MnBiO3 in Pm-3m
functional: TASK
remark: another spin order may be lower
total spin moment: 3.99 μB per formula unit

Gd3BO3S3 in P-1
functional: r2SCAN
remark: the magnetic order is undecided
net moment per formula unit: 0.00 μB

L12 Fe3Pt in Pm-3m
functional: PBEsol
total spin moment: 7.90 μB/formula unit

MnLi2O2F in C2/m
functional: r2SCAN+U
total spin moment: 0.00 μB/formula unit